{"formula": "Sr2Co2O5", "sg": "Ima2", "xc": "r2SCAN+U", "unit cell volume [Å³]": 474.5, "number of atoms in the cell": 36}
{"formula": "cubic In4Bi3N", "sg": "P-43m", "xc": "vdW-DF-cx", "unit cell volume (Z = 1) [Å³]": 255.1, "volume per atom [Å³]": 31.89}